r2SCAN+U run on (01-15) rhombohedral BaNi2(AsO4)2 surface [R-3, rhombohedral], outermost layer O, subsurface O, from the bulk band edges finished: E_vac − E_VBM = 7.68 eV
r2SCAN meta-GGA run on monoclinic PtAu2Sn2Sb2 [C2/m, monoclinic] finished: mean atomic volume = 23.3 Å³ per atom
r2SCAN meta-GGA run on rhombohedral NaZn4As3 [R-3m, rhombohedral] finished: conduction-band Fröhlich electron–phonon coupling constant = 0.807, polaron binding energy E_pol (electron) = 15 meV, electron polaron mass = 0.27 m_e, hole Fröhlich parameter αh = 1.03, polaron binding energy Ep (holes) = 19 meV, polaron-renormalized hole effective mass = 0.59 m_e
HSE06 fit to orders, Monte Carlo run on tetragonal Ba2SnTcO6 [P4/mmm, tetragonal], transition: Néel finished: Néel temperature from HSE06 energy mapping = 615 K
r2SCAN+rVV10 run on CsLaTeS [R3m] finished: energy spacing of the two uppermost valence bands = 0.00 eV
HSE03 run on trigonal Ti2W3S4Se6 [P3m1, trigonal] finished: calculated E_gap = 0.00 eV
r2SCAN meta-GGA run on Ba3Zn2In3 [Cmcm] finished: interband imaginary permittivity ε″ at 3 eV = 13, interband imaginary permittivity ε″ at 5 eV = 3.9
HSE06 hybrid DFT run on (10-11) rhombohedral Cu3VTe3S surface [R3m, rhombohedral], outermost layer a half-occupied layer of Cu, subsurface 2 Te, from the bulk band edges finished: E_vac − E_VBM = 4.37 eV
r2SCAN meta-GGA run on pyrite-type palladium dinitride [Pa-3, cubic], 300 K finished: κL = 15 W/m·K, lattice thermal conductivity κ_pure of isotopically pure material = 16 W/m·K, lattice thermal conductivity κL for 100 nm grains = 10 W/m·K, phonon thermal diffusivity = 5.1 mm²/s, CV = 2.91 MJ/(m³ K), anharmonic phonon linewidth as a percentage of phonon frequency (weighted by heat capacity) = 1.6
r2SCAN+rVV10 run on Cs2Li2GeCl6 [C2/m] finished: electric field gradient (EFG) Vzz at cesium nuclei = 1.12 ×10²¹ V/m², EFG asymmetry (Cs) = 0.82, magnitude of e²qQ/h at the Cs site = 0.093 MHz, highest nuclear quadrupole resonance frequency of cesium = 0.019 MHz, electric field gradient (EFG) Vzz at lithium nuclei = 0.27 ×10²¹ V/m², EFG asymmetry (Li) = 0.01
r2SCAN+rVV10 run on cubic TbHg(100)/cubic BaSnO3(100) (remark: this method failed a lab check: work of separation) finished: work of separation per unit area = 1.39 J m⁻²
r2SCAN meta-GGA run on (211) cubic PtBe surface [P213, cubic] finished: surface energy per unit area = 1.91 J m⁻²
r2SCAN meta-GGA run on MnCu4 [I4/m] finished: worst-axis ρ0λ = 9.25 ×10⁻¹⁶ Ω m², transport spin polarization = 54 %
r2SCAN+rVV10 run on Hg4CdS5 [P3m1] (remark: without LO-TO splitting) finished: maximum zone-center phonon frequency (no LO-TO splitting) = 294 cm^-1
DFT (PBEsol) run on InGa4As4Bi [Imm2] finished: frequency of the lowest Γ-point optical mode (negative values denote imaginary frequencies) = 31.81 cm^-1, direction-averaged lattice contribution to the thermal conductivity at 300 K = 8.104 W/m·K, mean κ_lat of the monoisotopic crystal at T = 300 K = 8.160 W/m·K
r2SCAN meta-GGA run on tetragonal LaIrGa2Al4 [P4/mmm, tetragonal] finished: La 5d projected DOS at the Fermi level (states/eV per La atom) = 0.35, La 4f projected DOS at the Fermi level (states/eV per La atom) = 0.11, Ir 5d projected DOS at the Fermi level (states/eV per Ir atom) = 0.22, Ga 4s projected DOS at the Fermi level (states/eV per Ga atom) = 0.018, Ga 4p projected DOS at the Fermi level (states/eV per Ga atom) = 0.23, Al 3p projected DOS at the Fermi level (states/eV per Al atom) = 0.23
HSE06 + spin-orbit coupling run on zinc aluminate spinel [Fd-3m, cubic], holes finished: S (900 K, doping 1e+18 cm⁻³) = 844 μV/K, S (900 K, doping 1e+19 cm⁻³) = 646 μV/K, S (900 K, doping 1e+20 cm⁻³) = 448 μV/K, S (900 K, doping 1e+21 cm⁻³) = 251 μV/K
r2SCAN meta-GGA run on V2C on Si(001) finished: energy per unit interface area = 1.42 J m⁻²
DD-RSH-CAM run on spinel CdSc2Se4, substitutional Li impurity at the Cd site (remark: further charges may be stable) finished: transition level (-1/+1) above Ev = 0.15 eV, transition level (-1/+1) below Ec = 1.55 eV
r2SCAN meta-GGA run on tetragonal Ti2NbCu2Zn5 [P4/mbm, tetragonal] finished: ħω_p = 2.16 eV, root-mean-square Fermi velocity = 2.39 ×10⁵ m/s, ρ·λ = 26.6 ×10⁻¹⁶ Ω m², lowest free-carrier plasma energy = 2.05 eV, ħω_p (max) = 2.21 eV, ρ0λ along the best axis = 26.0 ×10⁻¹⁶ Ω m²
r2SCAN meta-GGA run on hexagonal LiSc2O3 [P63/mmc, hexagonal] (remark: the magnetic order is undecided) finished: net magnetization = 0.00 Bohr magnetons per atom
HSE06 + spin-orbit coupling run on monoclinic ditantalum pentoxide [C2, monoclinic], holes finished: S (600 K, doping 1e+18 cm⁻³) = 703 μV/K, S (600 K, doping 1e+19 cm⁻³) = 506 μV/K, S (600 K, doping 1e+20 cm⁻³) = 314 μV/K, S (600 K, doping 1e+21 cm⁻³) = 156 μV/K
r2SCAN meta-GGA run on Sc5AuGa4 [P4/mmm] finished: mean atomic volume = 18.8 Å³ per atom
DFT (PBEsol) run on monoclinic SbCuTe2 [P21/m, monoclinic], in the NbCuTe2 lattice finished: N(E) within ~0.2 eV of EF = 0.340 states/eV per atom
r2SCAN meta-GGA run on La2Pd4AgSb3 [P-4m2] finished: interband imaginary permittivity ε″ at 3 eV = 11, interband imaginary permittivity ε″ at 5 eV = 6.7
r2SCAN+rVV10 run on cubic HgF2(110)/cubic GaAs(110) finished: work of separation per unit area = 2.01 J m⁻², minimum interfacial distance = 1.84 Å
r2SCAN and r2SCAN+rVV10 run on monoclinic KLaGeS4 [P21, monoclinic] (remark: signs depend on the cell's orientation) finished: Pockels coefficient r22 = -2.08 pm/V, Pockels coefficient r12 = 1.60 pm/V, Pockels coefficient r32 = 1.32 pm/V, Pockels coefficient r61 = 0.68 pm/V, Pockels coefficient r52 = -0.61 pm/V, Pockels coefficient r43 = 0.39 pm/V
r2SCAN + spin-orbit coupling run on monoclinic SiAsS3 [C2/m, monoclinic], electrons in the conduction band finished: (PF/τ)_max (300 K) = 10 ×10¹⁰ W/(m K² s), (PF/τ)_max (600 K) = 24 ×10¹⁰ W/(m K² s), (PF/τ)_max (900 K) = 39 ×10¹⁰ W/(m K² s)
r2SCAN+rVV10 run on tetragonal AlInP2(100) [zincblende (110)]/cubic InP(110) finished: work of separation per unit area = 1.94 J m⁻², minimum interfacial distance = 2.38 Å, interface dipole potential step ΔV = 0.147 eV
r2SCAN+rVV10 run on KTlReCl6 [P-31c] finished: formation enthalpy = -1.31 eV atom⁻¹
HSE06 hybrid DFT run on Sn2TeS3 [C2/m] finished: calculated minimum direct energy gap = 1.22 eV, calculated Eg (with SOC) = 1.04 eV, calculated lowest direct energy gap with spin–orbit effects = 1.16 eV
HSE06 + spin-orbit coupling run on tetragonal Sr4SbPO [I4mm, tetragonal], holes finished: S (600 K, doping 1e+18 cm⁻³) = 564 μV/K, S (600 K, doping 1e+19 cm⁻³) = 367 μV/K, S (600 K, doping 1e+20 cm⁻³) = 182 μV/K, S (600 K, doping 1e+21 cm⁻³) = 67 μV/K